| crystal | space group | system | method | remark | result |
|---|---|---|---|---|---|
| layered monoclinic germanium diselenide | - | Sb_Ge defect, site 4e at 0.16 0.5 0.3 | DFT-HSE06 | - | zero-phonon line energy E_ZPL for capture of an electron by the defect with charge +1 1.27 eV; lattice relaxation energy for electron capture by the +1 charge state 0.56 eV; mean phonon energy Eph for capture of an electron by the +1 charge state 23 meV; lower limit of the Huang-Rhys parameter for electron capture at q = +1 24.2; classical barrier height Eb for radiationless electron capture at defect charge +1 0.22 eV; luminescence band maximum for radiative capture of an electron by the defect with charge +1 0.70 eV |
| clinobarylite (Be2BaSi2O7) | - | V_Ba defect | r²SCAN with HSE06 band edges | - | zero-phonon line energy E_ZPL for capture of an electron by the defect with charge -1 5.34 eV; lattice relaxation energy for electron capture by the -1 charge state 1.39 eV; mean phonon energy Eph for capture of an electron by the -1 charge state 91 meV; lower limit of the Huang-Rhys parameter for electron capture at q = -1 15.2; classical barrier height Eb for radiationless electron capture at defect charge -1 2.83 eV; luminescence band maximum for radiative capture of an electron by the defect with charge -1 3.96 eV |
| weberite-type calcium pyroantimonate | - | Ca_Sb defect, site 4d at 0.25 0.25 0.75 | r²SCAN with HSE06 band edges | further charges may be stable | zero-phonon line energy E_ZPL for capture of an electron by the defect with charge -2 1.81 eV; lattice relaxation energy for electron capture by the -2 charge state 1.49 eV; mean phonon energy Eph for capture of an electron by the -2 charge state 60 meV; lower limit of the Huang-Rhys parameter for electron capture at q = -2 24.7; classical barrier height Eb for radiationless electron capture at defect charge -2 0.02 eV |
| vanadium(V) oxide (V2O5) | Cc | Cl_O defect, site 4a at 0.52 0.16 0.02 | r²SCAN with HSE06 band edges | - | ZPL position for hole capture by a center of charge 0 2.09 eV; Franck–Condon shift for hole capture at charge 0 0.54 eV; mean phonon energy ħω for hole capture at q = 0 95 meV; S (Huang–Rhys, lower bound) for h⁺ capture at q = 0 5.6; classical NMP hole-capture barrier (initial charge state 0) 1.12 eV; Eem (radiative h⁺ capture, initial charge 0) 1.55 eV |
| barium antimonate (BaSb2O6) | P-31m | Si_Sb defect | r²SCAN with HSE06 band edges | further charges may be stable | zero-phonon line energy E_ZPL for capture of an electron by the defect with charge 0 2.56 eV; lattice relaxation energy for electron capture by the 0 charge state 1.65 eV; mean phonon energy Eph for capture of an electron by the 0 charge state 71 meV; lower limit of the Huang-Rhys parameter for electron capture at q = 0 23.2; classical barrier height Eb for radiationless electron capture at defect charge 0 0.12 eV; luminescence band maximum for radiative capture of an electron by the defect with charge 0 0.90 eV |
| monoclinic barium magnesium disilicate | - | K_Ba defect | r²SCAN with HSE06 band edges | further charges may be stable | zero-phonon line energy E_ZPL for capture of an electron by the defect with charge 0 4.76 eV; lattice relaxation energy for electron capture by the 0 charge state 1.29 eV; mean phonon energy Eph for capture of an electron by the 0 charge state 73 meV; lower limit of the Huang-Rhys parameter for electron capture at q = 0 17.8; classical barrier height Eb for radiationless electron capture at defect charge 0 2.33 eV; luminescence band maximum for radiative capture of an electron by the defect with charge 0 3.47 eV |
| SmRbO2 | R-3m | O_i defect | r²SCAN with HSE06 band edges | - | ZPL position for hole capture by a center of charge -2 3.02 eV; Franck–Condon shift for hole capture at charge -2 1.28 eV; mean phonon energy ħω for hole capture at q = -2 36 meV; S (Huang–Rhys, lower bound) for h⁺ capture at q = -2 35.7; Eem (radiative h⁺ capture, initial charge -2) 1.74 eV |
| CdI2-type nickel dioxide | - | vanadium on the Ni site | r²SCAN+rVV10 with HSE06 band edges | further charges may be stable | ZPL position for hole capture by a center of charge 0 1.61 eV; Franck–Condon shift for hole capture at charge 0 0.08 eV; Eem (radiative h⁺ capture, initial charge 0) 1.53 eV; full width at half maximum of the emission band at 300 K for hole capture at charge 0 0.15 eV |
| YAG (Y3Al5O12) | Ia-3d | Cr on Al's site, site 16a at 0 0 0 | DFT-HSE06 | - | zero-phonon line energy E_ZPL for capture of an electron by the defect with charge +1 4.67 eV; lattice relaxation energy for electron capture by the +1 charge state 1.11 eV; mean phonon energy Eph for capture of an electron by the +1 charge state 88 meV; lower limit of the Huang-Rhys parameter for electron capture at q = +1 12.7; luminescence band maximum for radiative capture of an electron by the defect with charge +1 3.56 eV |
| lithium hafnate (Li2HfO3) | C2/c | Nd_Li defect, site 4e at 0 0.24 0.25 | r²SCAN with HSE06 band edges | - | ZPL position for hole capture by a center of charge +1 5.07 eV; Franck–Condon shift for hole capture at charge +1 1.06 eV; mean phonon energy ħω for hole capture at q = +1 60 meV; S (Huang–Rhys, lower bound) for h⁺ capture at q = +1 17.6; classical NMP hole-capture barrier (initial charge state +1) 3.80 eV; Eem (radiative h⁺ capture, initial charge +1) 4.01 eV |
| RbAuBr4 | P21/c | Br vacancy, site 4e at 0.46 0.7 0.33 | r²SCAN+rVV10 with HSE06 band edges | - | zero-phonon line energy E_ZPL for capture of an electron by the defect with charge +1 1.56 eV |
| 2H-CuScO2 | P63/mmc | Sc vacancy | r²SCAN with HSE06 band edges | further charges may be stable | zero-phonon line energy E_ZPL for capture of an electron by the defect with charge -2 2.63 eV; lattice relaxation energy for electron capture by the -2 charge state 0.54 eV; mean phonon energy Eph for capture of an electron by the -2 charge state 64 meV; lower limit of the Huang-Rhys parameter for electron capture at q = -2 8.4; classical barrier height Eb for radiationless electron capture at defect charge -2 2.01 eV; luminescence band maximum for radiative capture of an electron by the defect with charge -2 2.09 eV |
| monoclinic hafnium molybdate | C2/c | V_Hf defect | r²SCAN with HSE06 band edges | - | ZPL position for hole capture by a center of charge -2 2.24 eV; classical NMP hole-capture barrier (initial charge state -2) 0.25 eV; full width at half maximum of the emission band at 300 K for hole capture at charge -2 0.60 eV |
| 2H-molybdenum disulphide | - | Ni_Mo defect | DFT-HSE06 | The perfect crystal gains by a distortion that a defect or a carrier set off in another calculation, so it is probably unstable at 0 K, and these numbers are for the undistorted form | zero-phonon line energy E_ZPL for capture of an electron by the defect with charge 0 0.82 eV; lattice relaxation energy for electron capture by the 0 charge state 0.07 eV; luminescence band maximum for radiative capture of an electron by the defect with charge 0 0.75 eV; emission FWHM at 300 K for electron capture in charge state 0 0.14 eV |
| zirconium(IV) nitride (Zr3N4) | Pnma | P_N defect, site 4c at 0.36 0.25 0.48 | r²SCAN with HSE06 band edges | - | zero-phonon line energy E_ZPL for capture of an electron by the defect with charge +2 1.09 eV |
| rutile SnO2 | P42/mnm | La on Sn's site | DFT-HSE06 | further charges may be stable | zero-phonon line energy E_ZPL for capture of an electron by the defect with charge 0 2.22 eV; lattice relaxation energy for electron capture by the 0 charge state 1.30 eV; mean phonon energy Eph for capture of an electron by the 0 charge state 56 meV; lower limit of the Huang-Rhys parameter for electron capture at q = 0 23.1; classical barrier height Eb for radiationless electron capture at defect charge 0 0.17 eV; luminescence band maximum for radiative capture of an electron by the defect with charge 0 0.93 eV |